[r2SCAN, harmonic] wurtzite-derived Zn3MoN4: upper-to-lower edge frequency ratio of the lowest phonon band gap (r2SCAN, 1 if no gap) = 1.54, zero-point energy (r2SCAN) = 68.4 meV atom⁻¹, S_vib(298 K, r2SCAN) = 160.0 J/(mol K)
[r2SCAN, harmonic] K2Sb4O11 (C2/m): upper-to-lower edge frequency ratio of the lowest phonon band gap (r2SCAN, 1 if no gap) = 1, zero-point energy (r2SCAN) = 68.0 meV atom⁻¹, S_vib(298 K, r2SCAN) = 366 J/(mol K)
[r2SCAN+rVV10, harmonic] monoclinic Pb3TiO5 (P21/m): upper-to-lower edge frequency ratio of the lowest phonon band gap (r2SCAN, 1 if no gap) = 1.1, zero-point energy (r2SCAN) = 50.9 meV atom⁻¹, S_vib(298 K, r2SCAN) = 253.8 J/(mol K)
[r2SCAN+rVV10, harmonic] rhombohedral CdIn3Sb3Te (R3m), element: Te: upper-to-lower edge frequency ratio of the lowest phonon band gap (r2SCAN, 1 if no gap) = 1, zero-point energy (r2SCAN) = 20.9 meV atom⁻¹, S_vib(298 K, r2SCAN) = 360.8 J/(mol K), average vibrational frequency of Te (r2SCAN) = 102 1/cm, r²SCAN average force constant of tellurium = 91 N/m, one-dimensional root-mean-square displacement of tellurium at 0 K from r2SCAN = 0.0417 angstrom
[r2SCAN, harmonic] marcasite LiO2: upper-to-lower edge frequency ratio of the lowest phonon band gap (r2SCAN, 1 if no gap) = 2.18, zero-point energy (r2SCAN) = 72.7 meV atom⁻¹, S_vib(298 K, r2SCAN) = 54.6 J/(mol K), volumetric heat capacity at 298 K in the harmonic approximation (r2SCAN) = 3.51 MJ/(m³·K)
[r2SCAN+rVV10, harmonic] tetragonal Ba2Ca2As2O (I4/mmm): upper-to-lower edge frequency ratio of the lowest phonon band gap (r2SCAN, 1 if no gap) = 1, zero-point energy (r2SCAN) = 29.7 meV atom⁻¹, S_vib(298 K, r2SCAN) = 252.0 J/(mol K)
[r2SCAN+rVV10, harmonic] PS2 (P-3m1): upper-to-lower edge frequency ratio of the lowest phonon band gap (r2SCAN, 1 if no gap) = 1, zero-point energy (r2SCAN) = 45.0 meV atom⁻¹, S_vib(298 K, r2SCAN) = 75.0 J/(mol K)
[r2SCAN, harmonic] monoclinic InB3O6 (C2): upper-to-lower edge frequency ratio of the lowest phonon band gap (r2SCAN, 1 if no gap) = 1.07, zero-point energy (r2SCAN) = 115.8 meV atom⁻¹, S_vib(298 K, r2SCAN) = 138 J/(mol K)